First-principles data

According to r2SCAN, W₂PrRbO₈ (C2/c) has a distance to the next valence band of 0.00 eV.
According to r2SCAN+rVV10, C₆H₅F₃N₂OS (Pnma) has a distance to the next valence band of 0.00 eV.
According to r2SCAN, Ta₄Ti₃Ba₂O₁₈ (P2₁/c) has a distance to the next valence band of 0.00 eV.
At the r2SCAN+rVV10 level, CaBr₂·H₂O (Pnma) shows a distance to the next valence band of 0.00 eV.